Crystal, Theory, Crystal density [g/cm3], Energy above the lowest-energy combination of other phases [meV/atom], Atomization energy per atom [eV/atom]
cubic double perovskite Ba2ScTaO6, r2SCAN meta-GGA, 7.09, -103, 6.81